Computed values

formula & symmetry & functional & result \\
\hline
cubic Cd2Si & Fm-3m, no. 225 & PET-OMAD-S (machine-learned potential) & unit cell volume 257.6 Å³; number of formula units Z 4 \\
rhombohedral AgRhS2 & R-3m, no. 166 & r2SCAN+rVV10 & unit cell volume (hexagonal axes, 12 atoms) 228.6 Å³; volume per atom 19.05 Å³ \\
C15 MgCu2 & - & DFT (PBEsol) & unit cell volume (Z = 8) 334.6 Å³ \\
monoclinic MgCl2·2H2O & C2/m, no. 12 & r2SCAN+D3 & unit cell volume 219.4 Å³; number of atoms in the cell 18 \\
orthorhombic Zn3Al5 & Cmmm, no. 65 & hybrid DFT (HSE06) & unit cell volume 257.3 Å³; number of atoms in the cell 16 \\
cubic Pd3Se4 & Fd-3m, no. 227 & DFT (r2SCAN) & unit cell volume (56 atoms) 1173 Å³; volume per atom 20.95 Å³ \\
CdZn4S5 & P3m1 & DFT (r2SCAN) & unit cell volume 413.4 Å³; number of formula units Z 2; volume per atom 20.67 Å³ \\
WC-type TaC & P-6m2, no. 187 & DFT (PBEsol) & unit cell volume (Z = 1) 22.62 Å³ \\
tetragonal BaRu2AsP & I4mm, no. 107 & DFT (PBEsol) & unit cell volume (Z = 2) 199.5 Å³ \\
rhombohedral Zr2Rh4AlSb & R-3m, no. 166 & rVV10 & unit cell volume (hexagonal axes) 412.1 Å³; number of formula units Z 3; volume per atom 17.17 Å³ \\
rhombohedral Rb2Sn2O3 & R-3m, no. 166 & hybrid DFT (HSE06) & unit cell volume (hexagonal axes) 496.9 Å³; number of formula units Z 3 \\
Na2CuBe3As3 & Imm2 & r2SCAN+rVV10 & unit cell volume 290.3 Å³; number of formula units Z 2; volume per atom 16.13 Å³ \\
monoclinic ordered W0.4Mo0.6S1.2Se0.8 & Cm, no. 8 & MACE-MPA-0+D3(BJ) (machine-learned potential) & unit cell volume 560.1 Å³; number of atoms in the cell 30 \\
rhombohedral GaScN2 & R-3m, no. 166 & DFT (r2SCAN) & unit cell volume (hexagonal axes) 125.3 Å³; number of formula units Z 3 \\
monoclinic La24Al7MoO48 & Cm, no. 8 & hybrid DFT (HSE06) & unit cell volume 2493 Å³; number of formula units Z 2 \\
tetragonal Mg31ZnO32 & P4/mmm, no. 123 & DFT (r2SCAN) & unit cell volume (64 atoms) 595.2 Å³; volume per atom 9.300 Å³ \\
V6BC3 & C2/m & MACE-MPA-0 (machine-learned potential) & unit cell volume 199.5 Å³; number of atoms in the cell 20; volume per atom 9.975 Å³ \\
Au2AsPSe8 & C2 & vdW-DF2 & unit cell volume (Z = 2) 729.2 Å³; volume per atom 30.38 Å³ \\
monoclinic FeTa2Te6 & P2_1/m, no. 11 & r2SCAN+rVV10 & unit cell volume 493.2 Å³; number of formula units Z 2 \\
LiScO2 & Pnma & DFT (r2SCAN) & unit cell volume 162.1 Å³; number of formula units Z 4 \\
Sr2HfSnO6 & P4/mmm & DFT (PBEsol) & unit cell volume 135.9 Å³; number of atoms in the cell 10; volume per atom 13.59 Å³ \\
orthorhombic Mg2PtSn & Cmc2_1, no. 36 & DFT (r2SCAN) & unit cell volume (Z = 4) 319.8 Å³; volume per atom 19.99 Å³ \\
tetragonal K4OBrI & I4mm, no. 107 & DFT (r2SCAN) & unit cell volume (14 atoms) 462.4 Å³ \\
Cs8Br3Cl4F & C2/m & r2SCAN+rVV10 & unit cell volume (32 atoms) 1337 Å³ \\
rhombohedral PrCuO3 & R-3c, no. 167 & SevenNet-0 (machine-learned potential) & unit cell volume (hexagonal axes, 30 atoms) 348.0 Å³ \\
cubic LiCa4B3N6 & Im-3m, no. 229 & SCAN+rVV10 & unit cell volume 353.5 Å³; number of atoms in the cell 28; volume per atom 12.63 Å³ \\
monoclinic Cu2SnTaTe5 & C2, no. 5 & r2SCAN+rVV10 & unit cell volume (36 atoms) 1134 Å³; volume per atom 31.50 Å³ \\
hexagonal Au2AlPbO4 & P-6m2, no. 187 & DFT (PBE) & unit cell volume (Z = 2) 227.1 Å³ \\
hexagonal Zr2Ti3Ir & P6_3/mmc, no. 194 & DFT (r2SCAN) & unit cell volume (12 atoms) 220.1 Å³ \\
tetragonal Sr6HgIn4 & P4/mmm, no. 123 & DFT (PBE) & unit cell volume 402.6 Å³; number of atoms in the cell 11 \\
rhombohedral CdIn4Sb4Se & R3m, no. 160 & hybrid DFT (HSE06) & unit cell volume (hexagonal axes, 30 atoms) 1020 Å³ \\
tetragonal Sr2ZrRuO6 & I4/m, no. 87 & SevenNet-0 (machine-learned potential) & unit cell volume (20 atoms) 269.3 Å³; volume per atom 13.46 Å³ \\